Simulation summary

- La₄O₄Se₃ (110) deposited on Nd₂O₂Se (011̄1): r2SCAN+rVV10 with HSE06 band edges (remark: 4f levels left out) valence-band offset (La₄O₄Se₃ minus Nd₂O₂Se) 0.36 eV, conduction-band offset (La₄O₄Se₃ minus Nd₂O₂Se) -0.40 eV
- Pm-3m SrTiO3(110) on P63/mmc AgCoO2(10-10): r2SCAN+rVV10 with HSE06 band edges valence-band offset (SrTiO₃ minus AgCoO₂) -1.45 eV, conduction-band offset (SrTiO₃ minus AgCoO₂) -0.912 eV
- PrOI (001) deposited on MoSe₂ (0001), lattice match 2: r2SCAN+rVV10 with HSE06 band edges (remark: 4f levels left out) valence-band offset (PrOI minus MoSe₂) -1.52 eV, conduction-band offset (PrOI minus MoSe₂) 1.40 eV
- Li₂O (111) deposited on AgScO₂ (0001): r2SCAN+rVV10 with HSE06 band edges valence-band offset (Li₂O minus AgScO₂) -0.42 eV, conduction-band offset (Li₂O minus AgScO₂) 2.72 eV
- Ag₂SiS₃ (001) deposited on Ba₂SnO₄ (001): r2SCAN+rVV10 with HSE06 band edges valence-band offset (Ag₂SiS₃ minus Ba₂SnO₄) 0.24 eV, conduction-band offset (Ag₂SiS₃ minus Ba₂SnO₄) -1.67 eV
- Fm-3m SrF2(110) on Aea2 Si2CN4(100): r2SCAN+rVV10 with HSE06 band edges valence-band offset (SrF₂ minus Si₂CN₄) -2.57 eV, conduction-band offset (SrF₂ minus Si₂CN₄) 0.728 eV
- I-42d ZnSnAs2(110) on R-3m TlSbTe2(10-11): r2SCAN+rVV10 with HSE06 band edges valence-band offset (ZnSnAs₂ minus TlSbTe₂) -0.224 eV, conduction-band offset (ZnSnAs₂ minus TlSbTe₂) 0.309 eV
- CuInS₂ (101) deposited on AgGaS₂ (101): r2SCAN+rVV10 (remark: not checked against measurements) valence-band offset (CuInS₂ minus AgGaS₂) 0.75 eV, conduction-band offset (CuInS₂ minus AgGaS₂) -0.48 eV
- SiO₂ (001) [P4₁2₁2] deposited on ThSiO₄ (110): r2SCAN+rVV10 with HSE06 band edges valence-band offset (SiO₂ minus ThSiO₄) -0.55 eV, conduction-band offset (SiO₂ minus ThSiO₄) 0.20 eV
- AlTaO₄ (001) deposited on MgTe (101̄0): r2SCAN+rVV10 with HSE06 band edges valence-band offset (AlTaO₄ minus MgTe) -3.69 eV, conduction-band offset (AlTaO₄ minus MgTe) -1.82 eV
- AlN (112̄0) deposited on Rh₂O₃ (100): r2SCAN+rVV10 with HSE06 band edges valence-band offset (AlN minus Rh₂O₃) -1.00 eV, conduction-band offset (AlN minus Rh₂O₃) 2.08 eV
- Fm-3m K2O(110) on I-42m Cu2CdGeTe4(001): r2SCAN+rVV10 with HSE06 band edges valence-band offset (K₂O minus Cu₂CdGeTe₄) -0.973 eV, conduction-band offset (K₂O minus Cu₂CdGeTe₄) 1.72 eV
- Fm-3m PbF2(111) on C2/c Bi2Se3O10(100): r2SCAN+rVV10 with HSE06 band edges valence-band offset (PbF₂ minus Bi₂Se₃O₁₀) 0.766 eV, conduction-band offset (PbF₂ minus Bi₂Se₃O₁₀) 1.50 eV
- ferroelectric orthorhombic ZrO₂ (210) deposited on hexagonal GaN (112̄0): r2SCAN+rVV10 with HSE06 band edges valence-band offset (ZrO₂ minus GaN) -1.47 eV, conduction-band offset (ZrO₂ minus GaN) 0.83 eV [experiment: the interface of GaN with ZrO2: valence band offset = 1 eV (GaN's edge is the higher, film, ZrO2 by atomic layer deposition, XPS), conduction band offset = 1.2 eV (ZrO2's edge is the higher, film, ZrO2 by atomic layer deposition, XPS)]
- MgAl₂Se₄ (0001) deposited on GaAs (111)A, lattice match 2: r2SCAN+rVV10 with HSE06 band edges valence-band offset (MgAl₂Se₄ minus GaAs) -1.51 eV, conduction-band offset (MgAl₂Se₄ minus GaAs) -0.855 eV
- SrCl₂ (111) deposited on Si₂N₂O (010): r2SCAN+rVV10 with HSE06 band edges valence-band offset (SrCl₂ minus Si₂N₂O) -0.171 eV, conduction-band offset (SrCl₂ minus Si₂N₂O) -0.175 eV